First-principles data

r²SCAN gives NaInSe2 (R-3m) (at 300 K) a median mean free path of heat carriers of 6.3 nm, a median group velocity of heat-carrying phonons of 1.8 km s⁻¹ and a median heat-carrier lifetime of 3.8 ps.